Computed values

FePd5Au4 [P4/mmm] / DFT-r2SCAN / net spin moment 0.00 Bohr magnetons per atom
monoclinic BaTi2AlO6 [Cm, no. 8], +2% uniaxial strain along [001], other dimensions held / DFT-PBEsol / net spin moment 0.10 Bohr magnetons per atom
rhombohedral NaCd2PuO6 [R3, no. 146] / r²SCAN+U / net spin moment 0.10 Bohr magnetons per atom
tetragonal Co2NiCdN [P4/mmm, no. 123], on the lattice of Co2NiZnN / DFT (LDA) / net spin moment 0.23 Bohr magnetons per atom
cubic Na3LaO3 [Pm-3m, no. 221] / DFT-HSE06 / net spin moment 0.00 Bohr magnetons per atom
tetragonal Pt2CoAl2 [I4/mmm, no. 139] / r²SCAN+rVV10 / net spin moment 0.38 Bohr magnetons per atom
monoclinic CuNiGe3O8 [Cm, no. 8], -0.75% biaxial strain in the (100) plane / DFT-r2SCAN (remark: doubtful: two programs disagree under PBEsol) / net spin moment 0.23 Bohr magnetons per atom
hexagonal Fe6GaSn [P-6m2, no. 187], on the lattice of Fe6GaGe / DFT-r2SCAN / net spin moment 1.82 Bohr magnetons per atom
Co3NiCu2 [P4mm] / PBEsol+SOC / net spin moment 0.91 Bohr magnetons per atom
trigonal Cr2SbTe6 [P-31m, no. 162] / r²SCAN+rVV10 / net spin moment 0.00 Bohr magnetons per atom
HgPo [Fm-3m] / HSE06+D3 / net spin moment 0.00 Bohr magnetons per atom
chalcopyrite MgSiP2 / DFT-HSE06 / net spin moment 0.00 Bohr magnetons per atom